Computed values

Q: What does DFT-r2SCAN give for Na2 O12 P4 Sr1 [P4/nbm] (at 300 K)?
A: The median speed (heat carriers) is 2.8 km/s.

Q: What does DFT-r2SCAN give for Fe32AsS31 [P4mm]?
A: The volume is 19.6 Å³/atom.